{"compound": "KNaWO2F4", "space_group": "P4/nmm, No. 129", "method": "DFT-HSE06", "calculated smallest valence-to-conduction band separation at the same k-point [eV]": 4.07, "calculated band gap with SOC [eV]": 4.06, "calculated direct band gap with SOC [eV]": 4.06}
{"compound": "Cs2PaPu2Se6", "space_group": "C2/m", "method": "DFT-HSE06", "calculated smallest valence-to-conduction band separation at the same k-point [eV]": 2.22}